A15 IrNb3 by LDA -> conventional cell volume 131.2 Å³, number of atoms in the cell 8
cubic PbF2 by MS2 -> conventional cell volume (Z = 4) 205.7 Å³